According to r2SCAN+rVV10, Rb2PbHBr5 in Cmc21 has a conventional cell volume of 1171 Å³ and a number of atoms in the cell of 36. According to HSE06, iridium oxide in P42/mnm has a unit cell volume (6 atoms) of 62.67 Å³. According to r²SCAN, MgCd2ZnSe4 in Pmm2 has a volume of the unit cell of 212.6 Å³ and a number of formula units Z of 1. At the SevenNet-l3i5 (machine-learned potential) level, Ta3Si5C8 in P3m1 shows a volume of the unit cell (Z = 1) of 190.3 Å³. According to PET-OMAD-S (machine-learned potential), Ta2Al3C4 in P63/mmc has a cell volume V of 198.5 Å³, a number of formula units Z of 2 and a volume per atom of 11.03 Å³. At the PBE level, NaAgCrO4 in I-4 shows a volume of the unit cell of 252.6 Å³ and a number of atoms in the cell of 14. At the PBEsol level, SrCaMn2O5 in Pmmm shows a conventional cell volume (Z = 1) of 106.2 Å³. According to CHGNet 0.3.0 (machine-learned potential), LiMgVO4 in Cmcm has a unit-cell volume of 314.7 Å³, a number of atoms in the cell of 28 and a volume per atom of 11.24 Å³. According to r²SCAN, ordered Mg0.4Cd0.2Zn0.4S in I-4m2 has a cell volume of 437.6 Å³ and a number of atoms in the cell of 20. According to PET-OMat-S (machine-learned potential), Fe7Re6 in R-3m has a unit cell volume (hexagonal axes) of 484.6 Å³, a number of atoms in the cell of 39 and a volume per atom of 12.43 Å³. According to HSE06, Nd2Mo4O15 in P-1 has a cell volume of 1005 Å³ and a number of atoms in the cell of 63. According to PBE, SiGe in P3m1 has a cell volume of 131.8 Å³ and a number of atoms in the cell of 6. At the r²SCAN level, KMnAlH6 in P-6m2 shows a cell volume V (9 atoms) of 92.88 Å³. At the r2SCAN+rVV10 level, La2SnSe in I41/amd shows a unit cell volume of 510.7 Å³, a number of formula units Z of 4 and a volume per atom of 31.92 Å³. At the r2SCAN+SOC level, Ag4SbBi in F-43m shows a unit-cell volume (24 atoms) of 511.0 Å³ and a volume per atom of 21.29 Å³. According to r2SCAN+rVV10, Ni2AgGe in P4/mmm has a volume of the conventional unit cell of 51.24 Å³ and a number of formula units Z of 1.